{"formula": "triclinic RhAl2C4O4Cl7", "sg": "P-1", "xc": "r²SCAN+rVV10", "distance to the convex hull [meV/atom]": 217, "E_coh [eV per atom]": 4.80, "density [g/cc]": 2.19}